First-principles data

With HSE06 hybrid DFT, we obtain for Ga3Al2N3P2 (R3m) an energy of formation of -0.49 eV per atom.